First-principles data

- K2LiBO3 in C2, p-type carriers: r2SCAN + spin-orbit coupling (remark: The holes are so heavy that they may hop rather than move in bands, which the calculation assumes) S (300 K, doping 1e+18 cm⁻³) 796 μV/K, S (300 K, doping 1e+19 cm⁻³) 597 μV/K, S (300 K, doping 1e+20 cm⁻³) 398 μV/K, S (300 K, doping 1e+21 cm⁻³) 196 μV/K
- Mg3B7O13Br in F-43c: r2SCAN mean vibrational wavenumber of the Mg sublattice 279 cm⁻¹, mean vibrational wavenumber of the B sublattice 859 cm⁻¹, mean vibrational wavenumber of the O sublattice 614 cm⁻¹, mean vibrational wavenumber of the Br sublattice 88 cm⁻¹
- C10H12FNO3 in P21: r2SCAN+rVV10 shifted to the HSE06 gap n(589 nm) for E ⊥ bc 1.65, RI at 589 nm (along b) 1.67, RI at 589 nm (along c) 1.76
- ZnTi(SO4)3 in R3c: r2SCAN Ti quadrupolar coupling magnitude 3.57 MHz, Ti NQR frequency ν_NQR (highest line) 0.765 MHz, EFG Vzz (S) -3.83 ×10²¹ V/m², S-site field-gradient asymmetry parameter 0.33, S quadrupolar coupling magnitude 6.43 MHz, S NQR frequency ν_NQR (highest line) 3.27 MHz
- RhPdPt4 in Fddd: r2SCAN enthalpy of formation -0.02 eV atom⁻¹
- SnSi5C6 in P31m: PBEsol computed band gap 2.30 eV
- La6GeAs3P2 in C2/m: r2SCAN+rVV10 enthalpy of formation -1.63 eV atom⁻¹
- ordered KLiS0.5Se0.5 in P4mm, neutral K monovacancy (VK) (14-fold site), 24 atoms per supercell, pure elements as reference: PBEsol ΔEf 2.70 eV
- Heusler LiAg2In: r2SCAN elastic stiffness constant C11 77.6 GPa, elastic stiffness constant C12 66.5 GPa, elastic stiffness constant C44 41.0 GPa
- Se60Ge25Ga15 glass: r2SCAN+rVV10 (remark: a learned potential made the glass) harmonic specific heat at 100 K 0.223 J g⁻¹ K⁻¹, harmonic specific heat at 150 K 0.269 J g⁻¹ K⁻¹, harmonic specific heat at 200 K 0.292 J g⁻¹ K⁻¹, harmonic specific heat at 250 K 0.304 J g⁻¹ K⁻¹, harmonic specific heat at room temperature 0.311 J g⁻¹ K⁻¹, harmonic specific heat at 400 K 0.318 J g⁻¹ K⁻¹
- Sn5Se5S in C2/m: r2SCAN+rVV10 elastic stiffness constant C44 14.9 GPa, elastic stiffness constant C55 31.4 GPa, elastic stiffness constant C66 13.8 GPa, elastic stiffness constant C15 -11.2 GPa, elastic stiffness constant C25 0.0 GPa, elastic stiffness constant C35 13.9 GPa
- Sc2S0.75Se2.25 in Fddd, disordered solid solution: r2SCAN mean nearest-neighbor Sc–S bond distance 2.60 Å, mean nearest-neighbor Sc–Se bond distance 2.70 Å
- LiEu2(CN2)Br3 in Fd-3m: HSE06 computed band gap 3.10 eV
- C7H5BrO2 in P21: r2SCAN+rVV10 cell volume per atom 10.7 Å3/atom
- LiZr3Se6 in P-3m1: r2SCAN+rVV10 imaginary part of the interband dielectric function at 3 eV 4.5, imaginary part of the interband dielectric function at 5 eV 11
- C9H15NO7S in P1: r2SCAN+rVV10 shear modulus μ 8.3 GPa, elastic modulus (E) 21.0 GPa, Poisson's ratio 0.26, mass per unit volume 1.68 g/cm^3, bulk modulus B 14.1 GPa, universal anisotropy index A^U 1.2
- Y5Zr in Cmmm: r2SCAN cell volume per atom 31.2 Å3/atom
- MnNiIr6 in P4/mmm: r2SCAN cell volume per atom 13.7 Å3/atom
- AlGaN2(0001)/Pt2Ge interface: r2SCAN energy per unit interface area 0.98 J/m2
- Ru2WAl in Fm-3m: r2SCAN unscreened Drude plasma energy 3.99 eV, lowest plasmon frequency 20.43 eV, total solar absorptance of an opaque surface 49 %, fraction of daylight transmitted by a 10-nm-thick film 16 %, absorptive part ε2 of the interband dielectric function averaged from 800 to 2500 nm 17
- glassy Zr53B25Nb22: r2SCAN (remark: a learned potential made the glass; this method failed its lab check) κe + κph at room temperature 4.93 W m-1 K-1, 300 K electronic heat conductivity λe 4.37 W m-1 K-1, vibrational contribution to the thermal conductivity at room temperature 0.57 W m-1 K-1
- HfZr2N4 in Cmcm: HSE06 computed min. direct gap 0.97 eV
- CsTlGe2Te4 in P21/c: r2SCAN+rVV10 shear modulus μ 10 GPa, elastic modulus (E) 24 GPa
- Ti2AgAu5 in Cmmm: r2SCAN (remark: doubtful: the cell and its end members may not have kept one structure) TiAu3–TiAg3 mixing energy (I4/mmm endmembers as reference) -37.20 meV atom⁻¹